Computed values

Task: estimate the r2SCAN result for Zr2V2O9 (Cmce).
Answer: net magnetic moment 0.00 μB/formula unit

Q: What does HSE06 give for Fe8Pt6CoPd (P-1) (remark: another spin order may be lower)?
A: The total spin moment is 31.16 μB/formula unit.

Q: What does r2SCAN+rVV10 give for Sc6O (R-3) (remark: the magnetic order is undecided)?
A: The net moment is 3.82 μB/formula unit.

Q: What does r2SCAN give for Li2Ac3Rh7 (R-3m)?
A: The total spin moment per formula unit is 0.00 μB.

Task: estimate the PBE result for TcPdAl2 (Fm-3m).
Answer: total magnetic moment per formula unit 0.00 μB

Q: What does r2SCAN give for SrTcO3 (Imma)?
A: The total spin moment is 0.00 μB/formula unit.

Task: estimate the r2SCAN result for Na2SrTiO4 (I-42m).
Answer: net magnetic moment 0.00 μB per formula unit

Q: What does r2SCAN+rVV10 give for zinc phosphorus triselenide (P-31m)?
A: The magnetic moment per formula unit is 0.00 μB.

Task: estimate the LDA result for PrYO2 (R-3m) (remark: another spin order may be lower).
Answer: magnetic moment 2.09 μB per formula unit

Q: What does optB86b-vdW give for GeTe2 (P-3m1)?
A: The total magnetization per formula unit is 0.00 Bohr magnetons.

Q: What does PBE+U give for Ba2CrSi2O8 (Pba2) (remark: another spin order may be lower)?
A: The total spin moment per formula unit is 2.00 μB.

Task: estimate the r2SCAN+rVV10 result for Cs2NpI2Br4 (I4/mmm).
Answer: total spin moment 3.00 μB/formula unit

Task: estimate the r2SCAN result for manganese monogermanide (P213).
Answer: total magnetic moment 0.00 μB per formula unit

Q: What does r2SCAN give for BiCu2BS4 (P3121)?
A: The net magnetic moment is 0.00 μB/formula unit.

Task: estimate the r2SCAN+rVV10 result for dicobalt phosphide (P4/nmm).
Answer: total magnetization per formula unit 0.00 Bohr magnetons

Task: estimate the r2SCAN result for Sr7Bi3O2 (I4/mmm).
Answer: magnetic moment 0.00 μB/formula unit

Q: What does r2SCAN+rVV10 give for CuIn2AsSe2 (I-4m2)?
A: The magnetic moment is 0.00 μB per formula unit.

Q: What does r2SCAN give for Fe3Ga5O12 (R3) (remark: the magnetic order is undecided)?
A: The magnetic moment is 5.0 μB per formula unit.

Task: estimate the r2SCAN result for LaMg2InGe (I4mm).
Answer: magnetic moment per formula unit 0.4 μB

Q: What does r2SCAN+rVV10 give for Zr2N2ICl (Pmm2)?
A: The magnetic moment is 0.00 μB per formula unit.

Task: estimate the PBEsol result for SFMO (I4/mmm).
Answer: total magnetization per formula unit 4.0 Bohr magnetons

Q: What does r2SCAN+U give for Ca2Ni3O8 (C2/m)?
A: The total magnetic moment is 0.00 μB per formula unit.

Task: estimate the r2SCAN result for Tl2Cd3ZnO4(BO3)2 (Pbam).
Answer: magnetic moment 0.00 μB per formula unit

Task: estimate the r2SCAN result for Nb4VNi4P4 (I4/m).
Answer: total spin moment per formula unit 0.00 μB